Computed values

- zinc-blende boron monophosphide (F4̄3m): PBEsol on HSE06 bands + SOC directionally averaged electron mobility at room temperature 1389 cm²/Vs, mean mobility of electrons parallel to the strained plane at room temperature 1389 cm²/Vs, electron drift mobility at room temperature, perpendicular to the strain plane 1389 cm²/Vs, orientation-averaged mobility of holes at room temperature 1010 cm²/Vs, μ_h (strain-plane average, 300 K) 1010 cm²/Vs, hole mobility perpendicular to the strained plane at room temperature 1010 cm²/Vs; vs lab value: electron mobility 40 cm²/(V s) (300 K), hole mobility 70 cm²/(V s) (sphalerite, 300 K, low-temperature form)